Calculated properties

compound & space group & method & remark & result \\
\hline
orthorhombic GaB$_3$N$_3$As & Pmm2, No. 25 & PBE+D3(BJ) & - & unit cell volume (8 atoms) 98.15 Å³ \\
tetragonal Sm$_2$Ti$_2$O$_5$S$_2$ & I4/mmm, No. 139 & HSE06 & - & unit cell volume 333.5 Å³; number of atoms in the cell 22; volume per atom 15.16 Å³ \\
trigonal Sn$_5$Si$_7$ & P3m1, No. 156 & GFN1-xTB (tight binding) & - & unit cell volume 313.4 Å³; number of formula units Z 1 \\
orthorhombic In$_{13}$Sn$_3$ & Amm2, No. 38 & r²SCAN & - & cell volume V 856.0 Å³; number of formula units Z 2 \\
trigonal AgSnSb & P3m1, No. 156 & vdW-DF-C09 & doubtful: it relaxed to a cell whose proportions differ from the given one's by over 8% & volume of the unit cell (3 atoms) 74.99 Å³ \\
HfCu3SeS3 & R3m & PET-MAD-S 1.6 (machine-learned potential) & - & cell volume V (hexagonal axes, 24 atoms) 517.1 Å³ \\
monoclinic YAgSe$_2$ & C2, No. 5 & PBEsol & - & cell volume V (Z = 2) 190.3 Å³ \\
tetragonal InPd$_5$As & P4/mmm, No. 123 & MACE-MPA-0 (machine-learned potential) & - & unit cell volume 116.7 Å³; number of formula units Z 1 \\